Calculated properties

| Crystal | Symmetry | Theory | Result |
|---|---|---|---|
| RbNaMgO2 | No. 15 | MACE-MPA-0 (machine-learned potential) | cell volume V (20 atoms) 330.3 Å³ |
| Pb3SnHgTe5 | No. 160 | OFR2 | cell volume V (hexagonal axes, Z = 3) 953.8 Å³; volume per atom 31.79 Å³ |
| zinc-blende indium antimonide | - | DFT (LDA) | cell volume V (Z = 4) 269.9 Å³ |
| InGa2Al3N6 | No. 8 | DFT-PBEsol | cell volume V (Z = 2) 276.6 Å³; volume per atom 11.53 Å³ |
| Ca2ScNbO6 | No. 148 | vdW-DF3-opt2 | cell volume V (hexagonal axes, Z = 3) 371.0 Å³ |
| Fe2AlGe | No. 225 | DFT-PBEsol | cell volume V (Z = 4) 181.2 Å³; volume per atom 11.32 Å³ |
| Mg6WTeO12 | No. 148 | DFT-r2SCAN | cell volume V (hexagonal axes, Z = 3) 653.7 Å³; volume per atom 10.89 Å³ |
| CsK4CuO3 | No. 123 | DFT-PBE | cell volume V (9 atoms) 212.0 Å³ |